First-principles data

[r²SCAN] CoNi7Si8 (P-1): total magnetic moment = 0.00 μB/formula unit
[rev-vdW-DF2] MnVO3 (No. 161) (remark: other calculations of this phase find no net moment): total magnetic moment = 4.69 μB/formula unit
[r²SCAN+rVV10] CaTiFe4P4 (No. 123): total magnetic moment = 0.00 μB/formula unit
[r²SCAN] Co3Ag4Cu5 (No. 156) (remark: another spin order may be lower): total magnetic moment = 5.51 μB/formula unit